DFT results

| formula | space group | functional | result |
|---|---|---|---|
| Hg2SSe | P4/mmm, no. 123 | SevenNet-0 (machine-learned potential) | volume of the conventional unit cell 93.26 Å³; number of formula units Z 1 |
| LiCu2VSe4 | P-42m, no. 111 | HSE06 | volume of the conventional unit cell (Z = 1) 197.7 Å³; volume per atom 24.71 Å³ |
| zinc-blende MgSe | F-43m | PBE | volume of the conventional unit cell (Z = 4) 215.6 Å³; volume per atom 26.95 Å³ |
| PtIrSi | P4/nmm, no. 129 | r2SCAN-L | volume of the conventional unit cell 91.87 Å³; number of atoms in the cell 6 |
| NaInO2 | R-3m, no. 166 | PBEsol | volume of the conventional unit cell (hexagonal axes, 12 atoms) 183.4 Å³ |
| V5S4 | I4/m | MACE-MPA-0 (machine-learned potential) | volume of the conventional unit cell 253.0 Å³; number of atoms in the cell 18 |
| Zr3SSe3Te2 | P3m1, no. 156 | LDA | volume of the conventional unit cell (9 atoms) 221.3 Å³ |
| Tl2SeBr4 | I4/mmm, no. 139 | r2SCAN+rVV10 | volume of the conventional unit cell 473.1 Å³; number of atoms in the cell 14 |
| B2 PdCu | Pm-3m | r2SCAN | volume of the conventional unit cell (Z = 1) 26.46 Å³ |
| WS2 | P6_3/mmc, no. 194 | PBE+D3(BJ) | volume of the conventional unit cell (Z = 2) 104.4 Å³; volume per atom 17.40 Å³ |
| C2GeSi | R3m, no. 160 | PBEsol | volume of the conventional unit cell (hexagonal axes) 278.5 Å³; number of formula units Z 6 |
| LaY2RhPd2Ge3 | Amm2 | LDA | volume of the conventional unit cell (18 atoms) 339.5 Å³ |
| rock-salt YSe | Fm-3m | rSCAN | volume of the conventional unit cell 190.5 Å³; number of atoms in the cell 8 |
| BaNiS2 | P4/nmm, no. 129 | r2SCAN | volume of the conventional unit cell (8 atoms) 174.3 Å³ |
| AgCu4 | P4/nmm | PBEsol | volume of the conventional unit cell (Z = 2) 124.3 Å³ |
| Ce2SbON | I-4m2, no. 119 | r2SCAN | volume of the conventional unit cell (Z = 2) 201.0 Å³; volume per atom 20.10 Å³ |
| Al3Ga2P5 | Imm2 | PBEsol | volume of the conventional unit cell 406.6 Å³; number of formula units Z 2; volume per atom 20.33 Å³ |
| Ca3Sc9O16 | Pm, no. 6 | r2SCAN | volume of the conventional unit cell 324.2 Å³; number of formula units Z 1; volume per atom 11.58 Å³ |
| Hf2GaTe | Cmcm | r2SCAN+rVV10 | volume of the conventional unit cell (Z = 4) 344.6 Å³; volume per atom 21.54 Å³ |
| YGa5N6 | P-3m1, no. 164 | PET-OMAD-S (machine-learned potential) | volume of the conventional unit cell 122.8 Å³; number of formula units Z 1; volume per atom 10.23 Å³ |
| Cu2ZnSiO4 | P-3m1, no. 164 | PBE | volume of the conventional unit cell 89.37 Å³; number of formula units Z 1 |
| InGa2Al2N5 | R3m | r2SCAN | volume of the conventional unit cell (hexagonal axes) 353.6 Å³; number of atoms in the cell 30 |
| La3Ir2Pd2Si4 | Immm, no. 71 | r2SCAN | volume of the conventional unit cell 438.9 Å³; number of formula units Z 2 |
| Mg2HfGeO6 | R3 | r2SCAN | volume of the conventional unit cell (hexagonal axes) 312.1 Å³; number of atoms in the cell 30 |
| Zn2SSe | P-4m2, no. 115 | r2SCAN | volume of the conventional unit cell 168.8 Å³; number of formula units Z 2 |
| GeSiN2O | Cm | r2SCAN | volume of the conventional unit cell 129.5 Å³; number of atoms in the cell 10 |
| Li2HOCl | Pnma, no. 62 | SevenNet-l3i5 (machine-learned potential) | volume of the conventional unit cell (20 atoms) 306.9 Å³ |
| Ba2LaCu2NbO8 | P4/mmm | PBEsol | volume of the conventional unit cell 185.6 Å³; number of formula units Z 1 |
| CdPbN2 | I-42d | r2SCAN-L | volume of the conventional unit cell 277.1 Å³; number of formula units Z 4; volume per atom 17.32 Å³ |
| Au5In | P-62m, no. 189 | PBEsol | volume of the conventional unit cell 106.4 Å³; number of atoms in the cell 6 |
| Hf3SnSe8 | P-3m1, no. 164 | r2SCAN+D3(BJ) | volume of the conventional unit cell 308.0 Å³; number of formula units Z 1; volume per atom 25.67 Å³ |
| Zr2N | P-3m1, no. 164 | PBEsol | volume of the conventional unit cell 47.88 Å³; number of atoms in the cell 3; volume per atom 15.96 Å³ |